Computed values

## tetragonal AlCrSbO6 (space group P4_2nm, No. 102)
HSE06 results
calculated E_gap: 2.18 eV

## monolayer MoSSe (S side down) on Ta2Se
r²SCAN+rVV10 results
unrelaxed work of adhesion: 0.370 J m⁻²
out-of-plane spacing between the 2D layer and the electrode: 3.253 Å
WF of the contact: 3.764 eV
change in E_vac after adding the 2D layer: 0.068 eV

## tetragonal MgInGaTe4 (space group I-4, No. 82)
HSE06 + SOC results
intrinsic Seebeck coefficient along the a axis at 900 K: -211 μV K⁻¹
S_c (undoped, 900 K): 199 μV K⁻¹

## cubic perovskite potassium trifluoronickelate
r²SCAN+D4 results
remark: in its own antiferromagnetic order
net magnetic moment μ: 0.00 μB/atom

## tetragonal Fe6PdCuAl8 (space group P4/mmm, No. 123)
r2SCAN results
net magnetic moment μ: 0.01 μB/atom

## tetragonal NbIrAl2 (space group P4/mmm, No. 123)
r2SCAN results
mean ε2 over 800–2500 nm (interband only, no Drude term): 27

## trigonal Rb2KRhCl6 (space group P-3m1, No. 164)
r²SCAN+rVV10 results
shear modulus: 7.6 GPa
E-modulus: 18.8 GPa
Poisson's ratio (μ): 0.23
calculated density: 2.78 g/cm^3
incompressibility K: 11.5 GPa
universal anisotropy factor A_U: 0.96

## rhombohedral Y3Ag3SbS8 (space group R-3m, No. 166)
r2SCAN results
volume-normalized absorption cross section of a small nanosphere in water (400–700 nm): 2.7 μm²/μm³
volume-normalized absorption cross section of a small nanosphere in water (700–1350 nm): 1.1 μm²/μm³

## orthorhombic VCrIrPt (space group Pmmm, No. 47)
r2SCAN results
Pt 5d electron count per atom (filled states): 8.8
centroid of the occupied Pt 5d PDOS (E_F = 0): -4.26 eV

## orthorhombic Y5Sc3 (space group Cmmm, No. 65)
r2SCAN results
average volume of yttrium atoms by Bader partitioning: 29.0 Å³
average volume of scandium atoms by Bader partitioning: 33.5 Å³

## monoclinic IrPdZn4 (space group C2/m, No. 12)
r2SCAN results
bulk modulus: 155 GPa

## BaHgSe2 (space group Pnma), (212) surface
r²SCAN+rVV10 results
surface ionization energy: 4.70 eV

## tetragonal CaPb (space group P4/mmm, No. 123), (110) slab, thickness t = 20.1 Å
SOGGA results
electron work function: 3.02 eV

## Ba2SnS4 (space group P21/m)
MS1 results
E_form: -1.57 eV atom⁻¹

## monoclinic WNi3Rh (space group P2_1/m, No. 11)
r2SCAN results
E_form: -0.07 eV atom⁻¹

## cubic zinc hexafluorostannate (ZnSnF6) (space group Fm-3m, No. 225)
r2SCAN results
bulk modulus: 92 GPa

## C10H8CdCl2I2N2 (space group P21/c)
r²SCAN+rVV10 results
shear modulus: 3.6 GPa
E-modulus: 9.6 GPa
Poisson's ratio (μ): 0.35
calculated density: 2.66 g/cm^3
incompressibility K: 8.9 GPa
universal anisotropy factor A_U: 13

## CaF2(111)/orthorhombic BaTiO3(100) heterojunction, fit 3
r²SCAN+rVV10 with HSE06 band edges results
ΔE_v (film relative to the substrate): -2.10 eV
ΔE_c (film relative to the substrate): 3.88 eV

## Y3Mg2Pd3In (space group Amm2)
r2SCAN results
PDOS(E_F) of yttrium 4d orbitals per eV per atom of Y: 1.06
PDOS(E_F) of palladium 4d orbitals per eV per atom of Pd: 0.15
PDOS(E_F) of indium 5s orbitals per eV per atom of In: 0.045
PDOS(E_F) of indium 5p orbitals per eV per atom of In: 0.77

## monoclinic Lu2VO5 (space group C2/m, No. 12)
r²SCAN+U results
calculated density: 8.19 g/cm^3
formation energy ΔE_cp relative to the most competing phases: 1 meV per atom

## monoclinic CuAl5Se8 (space group C2, No. 5)
r2SCAN results
r²SCAN-calculated energy gap at 300 K: 1.36 eV

## Sb2O(SO4)2 (space group P41212)
r2SCAN results
highest longitudinal-optic (LO) polar mode frequency: 1220 cm⁻¹

## MgScCu (space group Cmcm)
PBEsol results
frequency of the lowest Γ-point optical mode (negative values denote imaginary frequencies): 30.25 cm⁻¹

## orthorhombic BaSrGa4O8 (space group Imm2, No. 44)
r2SCAN results
remark: without LO-TO splitting
top zone-centre optical mode: 792 cm⁻¹